DFT results

At the r2SCAN, harmonic level, A15 Nb3Te shows an upper edge divided by lower edge of the lowest-frequency gap in the r2SCAN phonon spectrum (set to 1 without a gap) of 1, a ZPVE (r²SCAN) of 31.4 meV per atom and a r²SCAN-calculated S_vib at 298 K of 127.6 J/(mol K). At the r2SCAN+U level, Fe2GeO4 (I41/a) shows a molar heat capacity at constant volume at 50 K of 14.0 J/(mol K), a molar heat capacity at constant volume at 100 K of 51.8 J/(mol K), a molar heat capacity at constant volume at 200 K of 106.4 J/(mol K), a molar heat capacity at constant volume at 298 K of 134.4 J/(mol K), a molar heat capacity at constant volume at 600 K of 162.4 J/(mol K) and a molar heat capacity at constant volume at 1000 K of 170.1 J/(mol K). At the r²SCAN level, Ga2Pd4Y3 (No. 12) shows an energy above the ground-state hull of 43 meV per atom, an energy of cohesion of 4.72 eV/atom, a DOS(E_F) of 0.65 per eV per atom, a bare electronic specific heat coefficient γ of 13.86 mJ/(mol K²) and a D_calc of 7.70 g/cm³. According to r²SCAN, Nb32N3 (P2/m) has an energy above the ground-state hull of 25 meV per atom, an energy of cohesion of 6.54 eV/atom, a DOS(E_F) of 0.91 per eV per atom, a bare electronic specific heat coefficient γ of 75.6 mJ/(mol K²) and a D_calc of 8.40 g/cm³. According to PBEsol+DMFT, NbWCN (I41md) has an electronic specific heat coefficient of 4.820 mJ/(mol K²). According to r²SCAN, HgLa2Ge2 (No. 127) has an energy above the ground-state hull of 0.0 meV per atom, an energy of cohesion of 4.03 eV/atom, a DOS(E_F) of 0.51 per eV per atom, a bare electronic specific heat coefficient γ of 6.00 mJ/(mol K²), a D_calc of 7.85 g/cm³ and a formation energy per atom including spin-orbit coupling of -0.824 eV/atom. At the r²SCAN level, PdRh2Ti (No. 123) shows an energy above the ground-state hull of 39 meV per atom, an energy of cohesion of 5.54 eV/atom, a DOS(E_F) of 0.73 per eV per atom, a bare electronic specific heat coefficient γ of 6.92 mJ/(mol K²) and a D_calc of 10.55 g/cm³. According to r²SCAN, BaCa2AgF8 (P-1) has a molar heat capacity at constant volume at 50 K of 60 J/(mol K), a molar heat capacity at constant volume at 100 K of 148 J/(mol K), a molar heat capacity at constant volume at 200 K of 239 J/(mol K), a molar heat capacity at constant volume at 298 K of 269 J/(mol K), a molar heat capacity at constant volume at 600 K of 292 J/(mol K) and a molar heat capacity at constant volume at 1000 K of 296 J/(mol K). According to r²SCAN, Sn2AlAuBa (No. 107) has an energy above the ground-state hull of 51 meV per atom, an energy of cohesion of 3.69 eV/atom, a DOS(E_F) of 0.35 per eV per atom, a bare electronic specific heat coefficient γ of 4.10 mJ/(mol K²), a D_calc of 7.55 g/cm³ and a formation energy per atom including spin-orbit coupling of -0.580 eV/atom. According to r2SCAN+rVV10, Tl5AuSb2 (No. 166) has an energy above the ground-state hull of 34 meV per atom, an energy of cohesion of 2.67 eV/atom, a DOS(E_F) of 0.39 per eV per atom, a bare electronic specific heat coefficient γ of 7.28 mJ/(mol K²), a D_calc of 10.61 g/cm³ and a formation energy per atom including spin-orbit coupling of 0.007 eV/atom. According to r²SCAN, PtRhSi (No. 216) has a minimum optical phonon frequency ω_min at the Γ point (imaginary modes negative) of 213.4 cm^-1, a direction-averaged CLTE at 300 K of 6.987 ×10⁻⁶ K⁻¹, a Grüneisen coefficient at a temperature of 300 K of 1.929, a heat capacity C_p at 300 K of 68.61 J/(mol K) and a third-law entropy at 298.15 K of 84.78 J/(mol K). According to PBEsol+DMFT, Ni2PdTa (No. 123) (on the lattice of TaFeNi2) has an electronic specific heat coefficient of 17.004 mJ/(mol K²). According to PBEsol+DMFT, Ga6NiFe (No. 31) has an electronic specific heat coefficient of 5.336 mJ/(mol K²). According to r²SCAN, In3Si23 (No. 223) has an energy above the ground-state hull of 126 meV per atom, an energy of cohesion of 4.28 eV/atom, a DOS(E_F) of 0.21 per eV per atom, a bare electronic specific heat coefficient γ of 13.0 mJ/(mol K²) and a D_calc of 3.11 g/cm³. According to r²SCAN, Pd7In5 (C2/m) has an energy above the ground-state hull of 98 meV per atom, an energy of cohesion of 3.88 eV/atom, a DOS(E_F) of 0.35 per eV per atom, a bare electronic specific heat coefficient γ of 9.8 mJ/(mol K²) and a D_calc of 10.28 g/cm³. At the r²SCAN level, Au3CuMg4 (No. 166) shows an energy above the ground-state hull of 22 meV per atom, an energy of cohesion of 3.11 eV/atom, a DOS(E_F) of 0.28 per eV per atom, a bare electronic specific heat coefficient γ of 5.20 mJ/(mol K²), a D_calc of 9.20 g/cm³ and a formation energy per atom including spin-orbit coupling of -0.489 eV/atom. At the r²SCAN level, Hf2CN (R-3m) shows a vibrational contribution to the entropy at 50 K of 5.2 J/(mol K), a vibrational contribution to the entropy at 100 K of 22.8 J/(mol K), a vibrational contribution to the entropy at 200 K of 56.4 J/(mol K), a vibrational contribution to the entropy at 298 K of 84.4 J/(mol K), a vibrational contribution to the entropy at 600 K of 144.8 J/(mol K) and a vibrational contribution to the entropy at 1000 K of 193.2 J/(mol K). At the PBEsol+DMFT level, NbIr3 (Pm-3m) (at 2 GPa) shows an electronic specific heat coefficient of 3.388 mJ/(mol K²). At the PET-OMAD-S (machine-learned potential) level, GaPtGe (No. 216) shows a minimum optical phonon frequency ω_min at the Γ point (imaginary modes negative) of 160.4 cm^-1, a direction-averaged CLTE at 300 K of 12.63 ×10⁻⁶ K⁻¹, a Grüneisen coefficient at a temperature of 300 K of 1.964, a heat capacity C_p at 300 K of 73.56 J/(mol K) and a third-law entropy at 298.15 K of 116.73 J/(mol K). According to r²SCAN, Ba2Pt4CuGa3 (P-4m2) has an energy above the ground-state hull of 57 meV per atom, an energy of cohesion of 4.69 eV/atom, a DOS(E_F) of 0.44 per eV per atom, a bare electronic specific heat coefficient γ of 10.4 mJ/(mol K²), a D_calc of 10.7 g/cm³ and a formation energy per atom including spin-orbit coupling of -0.733 eV/atom. According to r²SCAN, Sn2Ni2Y (No. 129) has an energy above the ground-state hull of 14 meV per atom, an energy of cohesion of 4.49 eV/atom, a DOS(E_F) of 0.50 per eV per atom, a bare electronic specific heat coefficient γ of 5.85 mJ/(mol K²), a D_calc of 7.72 g/cm³ and a formation energy per atom including spin-orbit coupling of -0.503 eV/atom. According to r2SCAN+rVV10, CuRb5O2Te (No. 123) has a vibrational contribution to the entropy at 50 K of 84.6 J/(mol K), a vibrational contribution to the entropy at 100 K of 186.3 J/(mol K), a vibrational contribution to the entropy at 200 K of 315.9 J/(mol K), a vibrational contribution to the entropy at 298 K of 397.8 J/(mol K), a vibrational contribution to the entropy at 600 K of 549.0 J/(mol K) and a vibrational contribution to the entropy at 1000 K of 662.4 J/(mol K). At the PBEsol+DMFT level, TiK2F5 (100) (No. 71) (6.0 Å film) shows an electronic specific heat coefficient of 34.536 mJ/(mol K²). At the r²SCAN level, Rh3PtGa2 (Pmc21) shows an energy above the ground-state hull of 0.0 meV per atom, an energy of cohesion of 5.13 eV/atom, a DOS(E_F) of 0.64 per eV per atom, a bare electronic specific heat coefficient γ of 9.00 mJ/(mol K²), a D_calc of 12.71 g/cm³ and a formation energy per atom including spin-orbit coupling of -0.509 eV/atom.